Simulation summary

Q: What does r2SCAN give for Co4ErB (space group P6/mmm, no. 191)?
A: The Re(ε) at 633 nm is -6.0 and the imaginary part of the relative permittivity at 633 nm is 24.

Q: What does HSE06 give for CoV2O10P2 (space group P21/c, no. 14)?
A: The high-frequency dielectric constant ε∞ is 3.63, the RI is 1.90, the birefringence is 0.198, the normal-incidence reflectance below the band gap is 0.097 and the electronic polarizability volume is 19.0 Å³ per formula unit.

Q: What does r²SCANh give for Na2Sb4O7 (space group C2/c, no. 15)?
A: The magnetic moment per atom is 0.0 μB per atom.

Q: What does r²SCAN+rVV10 give for Ca(H2PO4)2·H2O (space group P-1, no. 2)?
A: The highest phonon frequency ω_max is 3583 cm⁻¹, the frequency of the uppermost LO branch as q → 0 is 3583 cm⁻¹, the average phonon frequency is 872 cm⁻¹, the Debye temperature from the mean phonon frequency is 1674 K, the largest frequency gap in the phonon band structure is 1123 cm⁻¹ and the phonon zero-point energy EZP is 162.3 meV per atom.

Task: estimate the r²SCAN+U result for Pu2RbBr6 (space group P-31m, no. 162).
Answer: site-projected magnetic moment of Pu 5.21 Bohr magnetons

Task: estimate the r²SCAN+rVV10 result for InPbBr2Cl (space group Cmcm, no. 63).
Answer: mean atoms-in-molecules (AIM) basin volume for Pb 24.8 Å^3, mean atoms-in-molecules (AIM) basin volume for In 29.6 Å^3, mean atoms-in-molecules (AIM) basin volume for Br 37.3 Å^3 and mean atoms-in-molecules (AIM) basin volume for Cl 33.1 Å^3

Q: What does r2SCAN give for AlPt6Mg (space group P4/mmm, no. 123)?
A: The R at λ = 450 nm is 66 %, the R at λ = 550 nm is 62 %, the R at λ = 633 nm is 57 % and the R at λ = 650 nm is 57 %.

Task: estimate the r²SCAN+rVV10 with HSE06 band edges result for a S interstitial (S_i) in GaInS3 (space group Cmc21, no. 36) (in the growth that favours it most).
Answer: defect formation enthalpy with the Fermi energy at midgap 1.34 eV